Calculated properties

We ran PET-OMat-S (machine-learned potential) on MnRh2Al3 (P4/mmm) and found that its minimum optical phonon frequency ω_min at the Γ point (imaginary modes negative) is 114.3 cm^-1. When NaLiCuPS4 (I-4) (biaxially strained by -1.6% in the (001) plane) is calculated with r2SCAN+D3(BJ), the minimum optical phonon frequency ω_min at the Γ point (imaginary modes negative) is 70.22 cm^-1, the mean high-frequency relative permittivity is 5.120, the long-wavelength refractive index n_∞ averaged over polarisation directions is 2.263 and the birefringence (n_e − n_o) is 0.029. When ordered Ba2.5Sr0.5OSe2 (C2/m) is calculated with DFT (r2SCAN), the minimum optical phonon frequency ω_min at the Γ point (imaginary modes negative) is 42.55 cm^-1. We ran DFT (PBEsol) on Zr2NbVN4 (Pmm2) and found that its minimum optical phonon frequency ω_min at the Γ point (imaginary modes negative) is 135.1 cm^-1, its EPC constant λ is 0.522 and its mean free path of electrons at 300 K is 3.338 nm. We ran DFT (PBEsol) on Rb3KI4 (Cmmm) (-3% biaxial strain in the (001) plane, other dimensions held) and found that its minimum optical phonon frequency ω_min at the Γ point (imaginary modes negative) is 18.33 cm^-1, its mean high-frequency relative permittivity is 2.992 and its long-wavelength refractive index n_∞ averaged over polarisation directions is 1.730. We ran DFT (PBEsol) on kotulskite (palladium monotelluride) (biaxially strained by +0.5% in the (0001) plane) and found that its minimum optical phonon frequency ω_min at the Γ point (imaginary modes negative) is 71.83 cm^-1. When YPt2Al (P63/mmc) is calculated with DFT (PBEsol), the minimum optical phonon frequency ω_min at the Γ point (imaginary modes negative) is 66.87 cm^-1. When YRu2SiP (I4mm) is calculated with DFT (PBEsol), the minimum optical phonon frequency ω_min at the Γ point (imaginary modes negative) is 141.2 cm^-1. We ran hybrid DFT (HSE06) on PdNi2InSb (P3m1) and found that its minimum optical phonon frequency ω_min at the Γ point (imaginary modes negative) is 89.64 cm^-1. We ran HSE06+D3 on CO2 (Pnma) (at 1 GPa) and found that its minimum optical phonon frequency ω_min at the Γ point (imaginary modes negative) is 29.17 cm^-1. We ran MACE-MPA-0 (machine-learned potential) on Ti2InN (R3m) (at the lattice parameters of Hf2InN) and found that its minimum optical phonon frequency ω_min at the Γ point (imaginary modes negative) is 56.09 cm^-1. When Mg2As2O7 (C2/m) (at 15 GPa) is calculated with PBEsol0, the minimum optical phonon frequency ω_min at the Γ point (imaginary modes negative) is -114.9 cm^-1. We ran hybrid DFT (HSE06) on ScCuSi (P63/mmc) (-0.8% biaxial strain in the (0001) plane) and found that its minimum optical phonon frequency ω_min at the Γ point (imaginary modes negative) is -152.8 cm^-1. We ran HISS on V5Cu (Cmmm) and found that its minimum optical phonon frequency ω_min at the Γ point (imaginary modes negative) is 148.1 cm^-1. We ran optB88-vdW on zinc-blende BP (F-43m) (-0.8% uniaxial strain along [001]) and found that its minimum optical phonon frequency ω_min at the Γ point (imaginary modes negative) is 809.4 cm^-1. When Mn2FeNi (Pmm2) (4 GPa) is calculated with DFT-LDA, the minimum optical phonon frequency ω_min at the Γ point (imaginary modes negative) is 154.5 cm^-1. We ran DFT (r2SCAN) on ordered Zr0.5Ti0.5NiCuIn (P-4m2) and found that its minimum optical phonon frequency ω_min at the Γ point (imaginary modes negative) is 48.67 cm^-1. When Hf4SiC2P (P-6m2) is calculated with DFT (PBEsol), the minimum optical phonon frequency ω_min at the Γ point (imaginary modes negative) is 75.53 cm^-1, the phonon-limited in-plane resistivity ρ_ab at 300 K is 23.70 μΩ-cm, the ρ_c (phonon-limited, 300 K) is 68.40 μΩ-cm, the EPC constant λ is 0.352 and the mean free path of electrons at 300 K is 6.725 nm. We ran hybrid DFT (HSE06) on barium monoaluminate (BaAl2O4) (P6322) (-0.75% [1-100] uniaxial strain) and found that its minimum optical phonon frequency ω_min at the Γ point (imaginary modes negative) is 47.52 cm^-1. We ran DFT-LDA on BeLiVO4 (I-4) and found that its minimum optical phonon frequency ω_min at the Γ point (imaginary modes negative) is 223.9 cm^-1, its mean high-frequency relative permittivity is 3.618, its long-wavelength refractive index n_∞ averaged over polarisation directions is 1.902 and its birefringence (n_e − n_o) is -0.016. When SrInGaSnO6 (R3) is calculated with DFT (PBEsol), the minimum optical phonon frequency ω_min at the Γ point (imaginary modes negative) is 123.9 cm^-1, the mean high-frequency relative permittivity is 4.606, the long-wavelength refractive index n_∞ averaged over polarisation directions is 2.146 and the birefringence (n_e − n_o) is -0.029. When arsenic selenide (As2Se3) (P-3m1) (4 GPa) is calculated with rev-vdW-DF2, the minimum optical phonon frequency ω_min at the Γ point (imaginary modes negative) is 74.53 cm^-1, the directionally averaged lattice thermal conductivity κ_L at 300 K is 3.025 W/m-K, the 300 K lattice thermal conductivity (LTC) transverse to the c axis is 3.756 W/m-K, the c-axis lattice thermal conductivity at 300 K is 1.564 W/m-K and the κ_l,avg (300 K, no isotope scattering) is 3.046 W/m-K. When As2Se3 (amorphous) at ambient pressure is measured, the thermal conductivity is 0.24 W/(m K). When As2Se3 (phase not stated) at ambient pressure is measured, the thermal conductivity is 1.4 W/(m K) (298 K). We ran Stillinger-Weber (force field) on Zn3S2Te (Imm2) and found that its minimum optical phonon frequency ω_min at the Γ point (imaginary modes negative) is 96.75 cm^-1. We ran hybrid DFT (HSE06) on Sc2NbZn (P4/mmm) (-3.6% biaxial strain in (100), no Poisson relaxation) and found that its minimum optical phonon frequency ω_min at the Γ point (imaginary modes negative) is 142.1 cm^-1. We ran PET-MAD-S 1.6 (machine-learned potential) on Ta2MoIr (Fm-3m) and found that its minimum optical phonon frequency ω_min at the Γ point (imaginary modes negative) is 118.0 cm^-1. We ran DFT (PBEsol) on ordered K0.2Na0.8I (R-3m) and found that its minimum optical phonon frequency ω_min at the Γ point (imaginary modes negative) is 29.11 cm^-1, its mean high-frequency relative permittivity is 3.368, its long-wavelength refractive index n_∞ averaged over polarisation directions is 1.835 and its birefringence (n_e − n_o) is 0.001. When CrSbF6 (R-3) (at the lattice parameters of MoSbF6) is calculated with DFT (r2SCAN), the minimum optical phonon frequency ω_min at the Γ point (imaginary modes negative) is 86.15 cm^-1. When ordered PbSnS0.5Se1.5 (Pmm2) (-1.5% [010] uniaxial strain) is calculated with PET-OMat-S (machine-learned potential), the minimum optical phonon frequency ω_min at the Γ point (imaginary modes negative) is -78.96 cm^-1. When SrCdSSe (R3m) is calculated with r2SCAN+D3(BJ)-ATM, the minimum optical phonon frequency ω_min at the Γ point (imaginary modes negative) is 77.08 cm^-1, the mean high-frequency relative permittivity is 5.993, the long-wavelength refractive index n_∞ averaged over polarisation directions is 2.448 and the birefringence (n_e − n_o) is -0.074. We ran DFT (r2SCAN) on Zn6SnO8 (Fm-3m) and found that its minimum optical phonon frequency ω_min at the Γ point (imaginary modes negative) is 60.93 cm^-1, its directionally averaged lattice thermal conductivity κ_L at 300 K is 2.829 W/m-K and its κ_l,avg (300 K, no isotope scattering) is 2.840 W/m-K. When CaCdAsH (P63mc) (+1.5% [11-20] uniaxial strain) is calculated with GAM, the minimum optical phonon frequency ω_min at the Γ point (imaginary modes negative) is 51.93 cm^-1. When ordered Ba0.5Ca0.5AgAs (P-3m1) (biaxially strained by -2% in the (11-20) plane) is calculated with BEEF-vdW, the minimum optical phonon frequency ω_min at the Γ point (imaginary modes negative) is 31.63 cm^-1.